At the r2SCAN level, BaCu2Ga2 in I4/mmm shows a reflectance (λ = 450 nm) of 52 %, a reflectance (λ = 550 nm) of 57 %, a reflectance (λ = 633 nm) of 64 % and a reflectance (λ = 650 nm) of 65 %.

At the HSE06 level, holes in the valence band of HoPtSb in F-43m shows a thermoelectric power (TEP) at room temperature with doping of 1e+18 per cubic centimetre of 441 uV/K, a thermoelectric power (TEP) at room temperature with doping of 1e+19 per cubic centimetre of 247 uV/K, a thermoelectric power (TEP) at room temperature with doping of 1e+20 per cubic centimetre of 88 uV/K and a thermoelectric power (TEP) at room temperature with doping of 1e+21 per cubic centimetre of 24 uV/K.

According to r2SCAN, Rb2LaNpO6 in Fm-3m has a volume per atom of 17.3 Å3/atom.

At the DD-RSH-CAM level, the O_i defect in β-Tl2TeO3 shows a (1-/0) acceptor level above the valence band of 1.70 eV, a (1-/0) acceptor level below the conduction band of 1.84 eV, a (2-/1-) double acceptor level above the valence band of 2.11 eV and a (2-/1-) double acceptor level below the conduction band of 1.44 eV.

According to HISS, TaNb2Au6In3 in Cmmm has a calculated E_gap of 0.00 eV.

At the r2SCAN level, Ba6Ag5Ge in Immm shows a reflectance (λ = 450 nm) of 49 %, a reflectance (λ = 550 nm) of 37 %, a reflectance (λ = 633 nm) of 34 % and a reflectance (λ = 650 nm) of 36 %.

At the r2SCAN+rVV10 level, CoFeSe4 in P2/m shows a G of 21.9 GPa, a Young's modulus of 57.4 GPa, a ν of 0.31, a calculated density of 6.42 g/cm^3, a bulk modulus B of 44.0 GPa and an elastic anisotropy (universal index) of 2.5.

At the r2SCAN level, Mg5Au4 in P63/mcm shows a N(EF) of 0.26 per eV per atom.